DFT results

compound & functional & remark & work of separation W$_{sep}$ [J/m^2] \\
\hline
orthorhombic ZrPtGe(100) on an orthorhombic CaZrO$_{3}$(001) substrate & r²SCAN+rVV10 & this method failed a lab check: work of separation & 2.15 \\